Computed values

mBEEF predicts that P substituting for S (next to 2 Nb and 1 W) in a sheet of NbWSnS6 (1 in 30) has a work function of 6.1 eV. HSE predicts that a (11-20) slab of Ba2PtSi (barium platinum silicide) in R3m (film thickness 4.3 Å) (remark: doubtful) has a density of states within about 0.2 eV of the Fermi level of 0.657 states/eV per atom. r²SCAN predicts that ordered Mg0.4Cd0.2Zn0.4S in I-4m2 (300 K) has a cubic forces at classical thermal displacements percent of harmonic of 21, a four phonon percent of heat carrying phonons scattering of 12 and a tunnelling percent of conductivity of 2. r²SCAN+rVV10 gives amorphous hafnium silicon oxide (Hf0.68Si0.32O2) (remark: a learned potential made the glass) a harmonic heat capacity (500 K) of 0.395 J/(g K) and a harmonic heat capacity (600 K) of 0.412 J/(g K). r²SCAN predicts that DyPtF7 (dysprosium platinum fluoride) in P2_1/c has an elastic constant (C11) of 106 GPa, an elastic constant (C12) of 30.9 GPa, an elastic constant (C13) of 51.7 GPa, an elastic constant (C22) of 72.6 GPa, an elastic constant (C23) of 49.4 GPa and an elastic constant (C33) of 109 GPa. r²SCAN gives intermetallic Rh2ZnIn in P4/mmm a plasma frequency of 5.37 eV, a rms Fermi velocity of 7.21 ×10⁵ m/s, a resistivity times mean free path of 13.4 ×10⁻¹⁶ Ω m², a lowest plasma frequency of 4.89 eV, a highest plasma frequency of 5.60 eV and a resistivity times mean free path along best axis of 12.4 ×10⁻¹⁶ Ω m². r²SCAN gives a (01-12) slab of LaSb5O12 in R-3m (top layer 2 O, then LaSb, from the bulk band edges) a surface electron affinity of 3.0 eV. r²SCAN+rVV10 gives cubic CaSe(100)/cuprite Cu2O(110) a shortest distance across of 2.26 Å and an interface dipole of -0.47 eV. GGA-PBEsol predicts that Ba6NiCu in P-31c has an elastic constant C33 of 27.61 GPa, an elastic constant C44 of 7.55 GPa, a Poisson's ratio (Hill average) of 0.241, a longitudinal speed of sound in a polycrystal of 2.356 km/s, a transverse speed of sound in a polycrystal of 1.375 km/s and an elastic Debye temperature of 126.8 K. r²SCAN shifted to the HSE06 gap + SOC gives SrYb(CN2)Br2 in Cm a refractive index at long wavelengths of 1.91, an electronic permittivity of 3.64, a refractive index at 589 nm of 2.00, a birefringence at long wavelengths of 0.221, a birefringence at 589 nm of 0.246 and an onset of direct absorption at 1 per μm of 2.71 eV. HSE predicts that a (121) slab of In2Cr3F8 (indium chromium fluoride) in P-1 (top layer 4 F, then InCr, from the bulk band edges) has a surface electron affinity of 2.6 eV. r²SCAN predicts that Ca3ReO6 in P21/c has a distance to the next valence band of its spin of 0.00 eV. HSE06 + SOC predicts that holes in Mg3Si9B36C in R3m has a highest power factor over relaxation time (300 K) of 12 ×10¹⁰ W/(m K² s), a highest power factor over relaxation time (600 K) of 22 ×10¹⁰ W/(m K² s) and a highest power factor over relaxation time (900 K) of 33 ×10¹⁰ W/(m K² s). r²SCAN+rVV10 shifted to the HSE06 gap gives ordered Rb2AuSb0.5P0.5 in Amm2 a calculated onset above band gap of 0.51 eV, an onset of direct absorption at 10 per μm of 2.38 eV, a direct absorption at 589 nm of 0.80 per μm and an efficiency of an ideal solar cell 0.5 μm thick by direct absorption of 20.6 %. r²SCAN predicts that intermetallic YMnAl3 in Pnma has an elastic constant (C11) of 154 GPa, an elastic constant (C12) of 27.8 GPa, an elastic constant (C13) of 48.6 GPa, an elastic constant (C22) of 148 GPa, an elastic constant (C23) of 48.4 GPa and an elastic constant (C33) of 150 GPa. r²SCAN gives a (101) slab of intermetallic YRhIr in Imma (top layer a half-occupied layer of Ir, then Y) a work function of 3.1 eV. r²SCAN+rVV10 with HSE06 band edges gives Fm-3m Co2MnGa(100) on Pm-3m BaZrO3(100) (remark: this method failed a lab check: a barrier's change between two metals on one substrate) an electron barrier of 1.59 eV and a hole barrier of 3.08 eV. r²SCAN predicts that intermetallic Sr2Ir3Sn5 in Ibam has a states at the Fermi level of 0.43 per eV per atom. HSE predicts that intermetallic ZnPtSn in F-43m (remark: without LO-TO splitting) has a top optical phonon of 161 cm⁻¹. r²SCAN gives EuMnOTe2 in C2/m a sizes of spin moments (with spin-orbit coupling, Eu) of 6.42 μB, a sizes of spin moments (with spin-orbit coupling, Te) of 0.14 μB and a net spin moment (with spin-orbit coupling) of 10.16 μB per formula unit. r²SCAN predicts that intermetallic Sr2Pt4Al5 in Fmmm has a field gradient Vzz (Sr) of -4.14 ×10²¹ V/m², a field gradient's asymmetry (Sr) of 0.50, a quadrupole coupling size (Sr) of 30.5 MHz and a highest NQR line (Sr) of 4.98 MHz. r²SCAN predicts that La2MnAgC (lanthanum manganese silver carbide) in P4/mmm has an electrons per atom (filled shells, La 5d) of 2.2, a band centre from the Fermi level (filled shells, La 5d) of -1.97 eV, an electrons per atom (filled shells, La 4f) of 0.2, a band centre from the Fermi level (filled shells, La 4f) of -1.74 eV, an electrons per atom (filled shells, Mn 3d) of 5.5 and a band centre from the Fermi level (filled shells, Mn 3d) of -2.78 eV. r²SCAN gives Na2MgPuS4 (sodium magnesium plutonium sulfide) in P2/m a volume of 22 Å³ per atom. HSE predicts that Y2CN2O2 in P6_3/mmc (ε_[0001] = +2.25%, uniaxial) has a calculated band gap of 5.2 eV.